Ca(AsF3)(AsF6)2 in P212121 by r²SCAN → convex hull distance ΔE$_{hull}$ 0.0 meV/atom, cohesive energy 3.88 eV per atom, crystallographic density D$_{x}$ 3.21 g cm⁻³